{"compound": "Re6GaAs13", "space_group": "R3m", "method": "DFT (r2SCAN)", "total magnetic moment [μB per formula unit]": 0.00}
{"compound": "Bi2SeS2", "space_group": "R-3m", "method": "r²SCAN+rVV10", "net moment per formula unit [μB]": 0.00}
{"compound": "cubic InCuFeTi", "space_group": "F-43m", "method": "DFT (PBEsol)", "remark": "not the ground state", "total spin moment per formula unit [μB]": 1.19}
{"compound": "hexagonal Ga2La", "space_group": "P6/mmm", "method": "DFT (PBEsol)", "net magnetic moment [μB/formula unit]": 0.00}
{"compound": "monoclinic Sn2ZrF8", "space_group": "C2/m", "method": "r²SCAN+rVV10", "magnetic moment [μB per formula unit]": 0.00}
{"compound": "trigonal VGeSi", "space_group": "P3212", "method": "DFT (r2SCAN)", "remark": "the magnetic order is undecided", "magnetic moment [μB per formula unit]": 0.29}
{"compound": "rhombohedral TiCaO3", "space_group": "R-3", "method": "r²SCAN+U", "magnetic moment per formula unit [μB]": 0.00}
{"compound": "B2 AuTi", "space_group": "Pm-3m", "method": "PW91", "remark": "another spin order may be lower", "net magnetic moment [μB per formula unit]": 1.01}
{"compound": "Zn2VO4", "space_group": "Imma", "method": "r²SCAN+U", "magnetic moment [μB per formula unit]": 0.00}
{"compound": "Al2Co", "space_group": "P-3m1", "method": "DFT (PBEsol)", "total magnetic moment [μB per formula unit]": 0.43}
{"compound": "tetragonal BiMnRb", "space_group": "P4/nmm", "method": "r²SCAN+rVV10", "net moment [μB/formula unit]": 0.00}
{"compound": "monoclinic Mn2SiGe", "space_group": "P21", "method": "DFT (r2SCAN)", "magnetic moment [μB/formula unit]": 4.28}
{"compound": "trigonal CoSrAsO6", "space_group": "P312", "method": "PBEsol+U", "remark": "other calculations of this phase find no net moment", "net moment [μB/formula unit]": 2.00}
{"compound": "tetragonal Mo2Sr3Se7", "space_group": "I4/mmm", "method": "GAM", "remark": "another spin order may be lower", "total spin moment [μB/formula unit]": 4.07}
{"compound": "orthorhombic CoIr2Mo", "space_group": "Amm2", "method": "DFT-LDA", "total magnetic moment per formula unit [μB]": 0.32}
{"compound": "FeCo3Ni4", "space_group": "Immm", "method": "DFT (r2SCAN)", "remark": "another spin order may be lower", "magnetic moment [μB/formula unit]": 11.02}